First-principles data

delafossite YCuO2 in R-3m
functional: DFT-LDA
volume of the conventional unit cell (hexagonal axes): 176.2 Å³
number of formula units Z: 3
volume per atom: 14.69 Å³

Ca$_3$PBr$_2$Cl in P4/mmm
functional: PET-OMAD-S (machine-learned potential)
volume of the conventional unit cell (Z = 1): 189.4 Å³